Calculated properties

## 1T-niobium disulfide (space group P3̄m1)
r²SCAN+rVV10 results
niobium electric field gradient (Vzz): -7.18 ×10²¹ V/m²
quadrupole asymmetry parameter for niobium: 0.00
magnitude of e²qQ/h at the Nb site: 55.5 MHz
Nb NQR frequency ν_NQR (highest line): 9.26 MHz
sulfur electric field gradient (Vzz): -1.39 ×10²¹ V/m²
quadrupole asymmetry parameter for sulfur: 0.00

## SrNi2Al (space group P63/mmc)
r²SCAN results
strontium electric field gradient (Vzz): -10.4 ×10²¹ V/m²
quadrupole asymmetry parameter for strontium: 0.00
magnitude of e²qQ/h at the Sr site: 77.0 MHz
Sr NQR frequency ν_NQR (highest line): 12.8 MHz
nickel electric field gradient (Vzz): 3.68 ×10²¹ V/m²
quadrupole asymmetry parameter for nickel: 0.00

## BaAg2SiTeSe3 (space group Cm)
r²SCAN+rVV10 results
silver electric field gradient (Vzz): 10.1 ×10²¹ V/m²
quadrupole asymmetry parameter for silver: 0.20
barium electric field gradient (Vzz): -2.33 ×10²¹ V/m²
quadrupole asymmetry parameter for barium: 0.27
magnitude of e²qQ/h at the Ba site: 13.3 MHz
Ba NQR frequency ν_NQR (highest line): 6.74 MHz

## Cs₃ScSb₂Te₆ (space group C2/m)
r²SCAN+rVV10 results
scandium electric field gradient (Vzz): 0.69 ×10²¹ V/m²
quadrupole asymmetry parameter for scandium: 0.21
magnitude of e²qQ/h at the Sc site: 3.64 MHz
Sc NQR frequency ν_NQR (highest line): 0.778 MHz
antimony electric field gradient (Vzz): -0.80 ×10²¹ V/m²
quadrupole asymmetry parameter for antimony: 0.04

## Ca5ZnGa4 (space group P4/mmm)
r²SCAN results
zinc electric field gradient (Vzz): 1.09 ×10²¹ V/m²
quadrupole asymmetry parameter for zinc: 0.00
magnitude of e²qQ/h at the Zn site: 3.21 MHz
Zn NQR frequency ν_NQR (highest line): 0.962 MHz

## CaZn4Ge3 (space group P4/mmm)
r²SCAN results
calcium electric field gradient (Vzz): 0.69 ×10²¹ V/m²
quadrupole asymmetry parameter for calcium: 0.00
magnitude of e²qQ/h at the Ca site: 0.676 MHz
Ca NQR frequency ν_NQR (highest line): 0.145 MHz
zinc electric field gradient (Vzz): -1.14 ×10²¹ V/m²
quadrupole asymmetry parameter for zinc: 0.99

## strontium selenite (SrSeO₃) (space group Pnma)
r²SCAN results
strontium electric field gradient (Vzz): -3.96 ×10²¹ V/m²
quadrupole asymmetry parameter for strontium: 0.30
magnitude of e²qQ/h at the Sr site: 29.2 MHz
Sr NQR frequency ν_NQR (highest line): 4.83 MHz
selenium electric field gradient (Vzz): -35.0 ×10²¹ V/m²
quadrupole asymmetry parameter for selenium: 0.03

## RbHgGaF₆ (space group P312)
r²SCAN results
rubidium electric field gradient (Vzz): -2.58 ×10²¹ V/m²
quadrupole asymmetry parameter for rubidium: 0.00
magnitude of e²qQ/h at the Rb site: 8.32 MHz
Rb NQR frequency ν_NQR (highest line): 4.16 MHz
gallium electric field gradient (Vzz): 0.44 ×10²¹ V/m²
quadrupole asymmetry parameter for gallium: 0.00